Calculated properties

According to r2SCAN meta-GGA, CaAl2Ge2O8 in P-3 (for T = 300 K) has an intragranular κ_lat along the a axis (grain size 100 nm) of 4.6 W m-1 K-1, a phonon thermal conductivity in the b direction inside one 100 nm grain of 4.6 W m-1 K-1 and a lattice thermal conductivity κ_L of an individual 100 nm crystallite along the c axis of 3.3 W m-1 K-1.
At the r2SCAN+rVV10 level, a dilute Cu impurity in Td-TaIrTe4 (remark: it replaces Ir; with a chemical potential of -1.03 eV for the replaced atom) shows a heat of solution ΔH_sol from the pure element of 0.74 eV.
At the r2SCAN meta-GGA level, Ni9GaAl2 in P4/mmm shows a reflectivity (450 nm) of 61 %, a reflectivity (550 nm) of 66 %, a reflectivity (633 nm) of 68 % and a reflectivity (650 nm) of 68 %.
According to r2SCAN meta-GGA, Dy3NiGaS7 in P63 (at 600 K) has a median heat-carrier MFP of 16 nm, a median group speed of heat-conducting phonon modes of 2.2 km s⁻¹ and a median relaxation time τ of the heat carriers of 7.2 ps.
At the r2SCAN meta-GGA level, Fe2Rh3 in I4/mmm shows a magnetization M of 2.0 μB per atom.
According to GGA-PBEsol, a Hg_In center in HfPdIn in P31m (1 out of 9) has an energy of substitution of 0.2 eV.
At the r2SCAN+rVV10 level, a-AsSe (atomic ratio As:Se = 22:78) (remark: a learned potential made the glass; this method failed its lab check; its conductivities tend to be low) shows a thermal conductivity at 600 K from Allen-Feldman theory of 0.138 W m-1 K-1.
At the r2SCAN+rVV10 level, Ba2GeSb4S10 in P42/mbc shows a first-order pressure coefficient of the electronic gap of -114 meV/GPa, a calculated band-gap deformation potential dE_g/d ln V of 2.97 eV, a calculated rate of change of the minimum vertical gap with the natural logarithm of volume of 2.97 eV and a hydrostatic bulk modulus of 26.1 GPa.
According to r2SCAN meta-GGA, Au3SnP7 in P21/m (for T = 300 K) has an intragranular κ_lat along the a axis (grain size 100 nm) of 1.0 W m-1 K-1, a phonon thermal conductivity in the b direction inside one 100 nm grain of 1.0 W m-1 K-1 and a lattice thermal conductivity κ_L of an individual 100 nm crystallite along the c axis of 1.0 W m-1 K-1.
According to r2SCAN meta-GGA, monoclinic AlNbO4 has a C46 of -4.2 GPa.
At the DFT-LDA level, HfZr5Ru4 in P4/mmm shows a mean density of states in a window of roughly ±0.4 eV centred on E_F of 0.641 states/eV per atom.
At the GGA-PBEsol level, ZnZrO3 in R3c (keeping the ZnTiO3 lattice) shows a bulk modulus B of 272 GPa.